When Ca4N2S in Cmcm (at 600 K) is calculated with DFT (r2SCAN), the frequency below which heat is carried in 100 nm grains (50%) is 95 cm-1 and the frequency below which heat is carried in 100 nm grains (90%) is 261 cm-1.